Calculated properties

r2SCAN+rVV10, quasi-harmonic to first order run on RbGeH (P2_1/m, monoclinic) finished: mean Grüneisen parameter at 300 K by r2SCAN = 1.08
r2SCAN+rVV10, quasi-harmonic to first order run on Nb3Te2 (I4/mmm) finished: mean Grüneisen parameter at 300 K by r2SCAN = 0.79